First-principles data

## ZrSnS4 (P21, No. 4)
hybrid DFT (HSE06) results
unit cell volume: 260.6 Å³
number of atoms in the cell: 12
volume per atom: 21.71 Å³

## LiVOF4 (P-1, No. 2)
DFT (r2SCAN) results
unit cell volume (14 atoms): 163.2 Å³
volume per atom: 11.66 Å³

## Pb4S3Se (Imma)
SevenNet-0 (machine-learned potential) results
unit cell volume (32 atoms): 891.6 Å³
volume per atom: 27.86 Å³

## BiZnSeBr3 (P3m1, No. 156)
r2SCAN+rVV10 results
unit cell volume (Z = 1): 170.0 Å³
volume per atom: 28.34 Å³